{"formula": "LuHS", "sg": "P63/mmc, #194", "xc": "r2SCAN+D4", "conventional cell volume [Å³]": 83.64, "number of atoms in the cell": 6}
{"formula": "CoNb2", "sg": "I4/mcm, #140", "xc": "r2SCAN+rVV10", "cell volume (Z = 4) [Å³]": 183.3}
{"formula": "InNiLi2", "sg": "P-43m, #215", "xc": "DFT (PBE)", "conventional cell volume [Å³]": 245.6, "number of formula units Z": 4}
{"formula": "Zn2MgCaSe4", "sg": "Amm2, #38", "xc": "HSE06 hybrid DFT", "cell volume V (16 atoms) [Å³]": 449.8}
{"formula": "AlBP2", "sg": "C2/m, #12", "xc": "rev-vdW-DF2", "volume of the conventional unit cell (Z = 8) [Å³]": 484.0}
{"formula": "Na6MnCl8", "sg": "Fm-3m", "xc": "r2SCAN+U", "unit cell volume [Å³]": 1394, "number of formula units Z": 4}
{"formula": "ZnCu2Ga", "sg": "P4/mmm, #123", "xc": "SevenNet-l3i5 (machine-learned potential)", "unit cell volume [Å³]": 53.56, "number of atoms in the cell": 4}
{"formula": "AuCs2Sb", "sg": "Cmcm, #63", "xc": "HSE06 hybrid DFT", "unit cell volume [Å³]": 690.2, "number of formula units Z": 4, "volume per atom [Å³]": 43.14}